DFT results

When SrO (P6₃/mmc) (started as P63/mmc) is calculated with PBEsol, the S at 298.15 K is 54.12 J/(mol K). In the lab, SrO (Fm-3m) shows a standard entropy of 54.4 J/(mol K) (298 K). When Mg6SeS5 (C2/m) is calculated with r2SCAN, the vib. entropy (50 K) is 13 J/(mol K), the vib. entropy (100 K) is 76 J/(mol K), the vib. entropy (200 K) is 214 J/(mol K), the vib. entropy (298 K) is 317 J/(mol K), the vib. entropy (600 K) is 516 J/(mol K) and the vib. entropy (1000 K) is 666 J/(mol K). When ordered Mo₀.₅W₀.₅Te₂ (Pmn2₁) is calculated with PBEsol+DMFT, the coefficient of the T-linear term in the electronic heat capacity is 1.404 mJ/(mol K²). We ran r2SCAN on Ba₂Fe₃B₅ (C2) and found that its E_above_hull is 325 meV per atom, its cohesion energy is 4.89 eV atom⁻¹, its total DOS at the Fermi energy is 0.41 per eV per atom, its γ_bare is 9.6 mJ/(mol K²) and its density is 5.81 g cm⁻³. We ran r2SCAN on Gd2Ti2O7 (Fd-3m) and found that its molar heat capacity at constant volume at 50 K is 43 J/(mol K), its molar heat capacity at constant volume at 100 K is 94 J/(mol K), its molar heat capacity at constant volume at 200 K is 174 J/(mol K), its molar heat capacity at constant volume at 298 K is 216 J/(mol K), its molar heat capacity at constant volume at 600 K is 256 J/(mol K) and its molar heat capacity at constant volume at 1000 K is 267 J/(mol K). When MoAl₅ (P6₃22) is calculated with r2SCAN, the E_above_hull is 0.0 meV per atom, the cohesion energy is 4.20 eV atom⁻¹, the total DOS at the Fermi energy is 0.16 per eV per atom, the γ_bare is 2.22 mJ/(mol K²) and the density is 4.22 g cm⁻³. Experiment gives MoAl5 (phase not stated) a density of 3.981 g/cm³ (X-ray). We ran r2SCAN on AuIn₂ in which tin replaces 6 of 14 indium atoms and found that its (V_compound − V_elements)/V_elements is 2.28 %, its formation energy relative to the pure elements is -0.245 eV/atom and its energy relative to the lowest-energy decomposition products is 0.0074 eV/atom. We ran PBEsol+DMFT on MgYNiCu (F4̄3m) (on the lattice of MgScNiCu) and found that its coefficient of the T-linear term in the electronic heat capacity is 5.520 mJ/(mol K²).